DFT results

Ge5 Pt3 Sr2 [Ibam] was studied in DFT (r2SCAN), where its Sr 4d contribution to N(E_F) in states per eV per Sr atom equals 0.27, its Pt 5d contribution to N(E_F) in states per eV per Pt atom equals 0.23, its Ge 4s contribution to N(E_F) in states per eV per Ge atom equals 0.053 and its Ge 4p contribution to N(E_F) in states per eV per Ge atom equals 0.31.

Cu4 Pt1 Rh1 [P4/mmm] was studied in TM, where its calculated bandgap energy equals 0.00 eV.

Cu2HgGeTe2S2 [Fmm2] was studied in HSE06 with spin–orbit coupling, where its intrinsic charge-carrier density (n_i, 300 K) equals 2.2e+15 per cm³, its intrinsic charge-carrier density (n_i, 600 K) equals 3.7e+17 per cm³ and its intrinsic charge-carrier density (n_i, 900 K) equals 3.2e+18 per cm³.

Within r2SCAN+rVV10, Bi1 La1 S5 Sn1 [P2/m] is found to have a volumetric mass density of 5.70 g/cc, an E_compound − E_competing phases of 32 meV atom⁻¹ and a cohesive energy per atom of 4.32 eV atom⁻¹.

Bi1 Te4 Y5 [Immm] was studied in r2SCAN+rVV10, where its Y 4d orbital occupancy per atom equals 2.2, its Bi 6s orbital occupancy per atom equals 1.6, its occupied Bi 6s band center relative to the Fermi level equals -11.67 eV, its Bi 6p orbital occupancy per atom equals 3.9, its occupied Bi 6p band center relative to the Fermi level equals -3.05 eV and its Te 5s orbital occupancy per atom equals 1.6.

Experiment gives CdSnP2 (I-42d) a band gap of 1.2 eV. chalcopyrite CdSnP2 [I-42d] was studied in hybrid DFT (HSE06), where its calculated largest energy gap near the Fermi level equals 1.208 eV and its calculated HOMO-LUMO gap equals 1.208 eV.

Within r2SCAN+U, C2 Fr1 Ni1 O6 [R3̄] is found to have a principal EFG component V_zz at the C site of 2.94 ×10²¹ V/m², an EFG asymmetry parameter η at the C site of 0.00, a principal EFG component V_zz at the O site of 10.5 ×10²¹ V/m², an EFG asymmetry parameter η at the O site of 0.49, an O quadrupolar coupling constant C_Q (absolute value) of 6.47 MHz and a highest pure quadrupole resonance frequency of oxygen of 1.86 MHz.

CrB3 [R-3m] was studied in DFT (r2SCAN), where its bulk/shear modulus ratio equals 0.97, its speed of longitudinal sound waves equals 10.4 km/s, its shear wave velocity equals 6.88 km/s, its average sound velocity equals 7.53 km/s, its θ_Debye equals 1113 K and its amorphous limit of the lattice thermal conductivity equals 3.3 W/m·K.